DFT results

1. Rb3CrO3 (P213): DFT-r2SCAN (remark: another spin order may be lower) magnetic moment 3.00 μB per formula unit
2. Mg3SiO5 (P63mc): DFT-r2SCAN magnetic moment 0.00 μB per formula unit
3. ZrSnF6 (Fm-3m): DFT-r2SCAN magnetic moment 0.00 μB per formula unit
4. L21 DyAu2In: WC (remark: other calculations of this phase find no net moment) magnetic moment 4.78 μB per formula unit
5. Ti4SiSb2 (I4/mcm): DFT-r2SCAN (remark: the magnetic order is undecided) magnetic moment 0.00 μB per formula unit
6. Rb3Hf3Ge3TaO16 (R3m): r2SCANh magnetic moment 0.00 μB per formula unit
7. Sc4Hf2Si6O19N2 (C2/m): DFT-r2SCAN magnetic moment 0.00 μB per formula unit
8. rubidium auride (Fm-3m): DFT-r2SCAN magnetic moment 0.00 μB per formula unit
9. Co2TaIn (Fm-3m): DFT-r2SCAN magnetic moment 2.0 μB per formula unit
10. 1T-manganese diselenide: DFT-HSE06 magnetic moment 3.00 μB per formula unit
11. Cr(NH2)2 (C2/c): r2SCAN+rVV10 magnetic moment 0.00 μB per formula unit
12. K2CoF2Br2 (C2/m): DFT-r2SCAN magnetic moment 3.00 μB per formula unit
13. CoPd (P-6m2): DFT (LDA) magnetic moment 2.16 μB per formula unit
14. TlCuPdCl6 (C2): r2SCAN+rVV10 magnetic moment 0.00 μB per formula unit
15. CrV3MoO12 (C2): r2SCAN+U (remark: the magnetic order is undecided) magnetic moment 3.00 μB per formula unit
16. Sr3Ge2As4 (C2/c): DFT-r2SCAN magnetic moment 0.00 μB per formula unit
17. Cs2MoI6 (P-3m1): MS-PBEl (remark: another spin order may be lower) magnetic moment 2.00 μB per formula unit
18. Pb3NiN2O (P4/mmm): revTPSS (remark: another spin order may be lower) magnetic moment 0.93 μB per formula unit
19. cubic Laves phase ZrFe2: DFT-r2SCAN magnetic moment 3.56 μB per formula unit
20. CuBi2PtO6 (R3): r2SCAN-L (remark: another spin order may be lower) magnetic moment 1.0 μB per formula unit
21. Ba3Fe3Se7 (P63mc): r2SCAN+rVV10 magnetic moment 0.00 μB per formula unit
22. CoCu2 (Fm-3m): optB88-vdW (remark: another spin order may be lower) magnetic moment 1.51 μB per formula unit
23. Li2CuAuO4 (Cmme): DFT-r2SCAN magnetic moment 0.00 μB per formula unit
24. Ba2TiSiP4 (I-42d): DFT-r2SCAN magnetic moment 0.00 μB per formula unit